DFT results

Compound; Space group; Case; Method; Remark; Result
GaAu; Pnma, #62; -; r2SCAN; without LO-TO splitting; highest zone-center phonon 198 cm⁻¹
MoNdO4Br; P-1, #2; oxygen vacancy, 2i site at (0.18, 0.51, 0.46); r2SCAN with HSE06 band edges; -; "unpaired electrons (charge +2) 0.00; unpaired electrons (charge +1) 1; unpaired electrons (charge 0) 0.00"
La6Ir2TeSe3; C2/m; -; r2SCAN+rVV10; -; "plasma frequency 1.93 eV; rms Fermi velocity 2.90 ×10⁵ m/s; resistivity times mean free path 43.1 ×10⁻¹⁶ Ω m²; lowest plasma frequency 1.22 eV; highest plasma frequency 2.29 eV; resistivity times mean free path along best axis 30.2 ×10⁻¹⁶ Ω m²"
Ni4MgO8; R-3m, #166; -; r2SCAN+U; -; "mean phonon frequency (Mg) 357 cm-1; mean phonon frequency (Ni) 338 cm-1; mean phonon frequency (O) 510 cm-1"
InAu4Y; Cmmm, #65; -; r2SCAN; -; "width of hyperbolic range 0.00 eV; mean interband ε2 from 800 to 2500 nm 40"
zinc iodate; P2_1, #4; -; r2SCAN; signs depend on the cell's orientation; "Pockels coefficient (r22) -7.96 pm/V; Pockels coefficient (r43) -6.02 pm/V; Pockels coefficient (r61) -5.35 pm/V; Pockels coefficient (r32) -5.06 pm/V; Pockels coefficient (r12) -4.10 pm/V; Pockels coefficient (r63) -0.58 pm/V"
barium tetrapolyphosphate; P-1, #2; electrons in the conduction band; r2SCAN + SOC; -; "highest power factor over relaxation time (300 K) 2.9 ×10¹⁰ W/(m K² s); highest power factor over relaxation time (600 K) 7.9 ×10¹⁰ W/(m K² s); highest power factor over relaxation time (900 K) 13 ×10¹⁰ W/(m K² s)"
ZnTaMg; P4/nmm, #129; -; r2SCAN; -; "density 8.608 g/cm³; mean distance to the nearest neighbour 2.835 Å; lattice constant a 2.856 Å; lattice constant c 12.80 Å; mean distance from the Ta site to its 13 nearest neighbours 3.000 Å"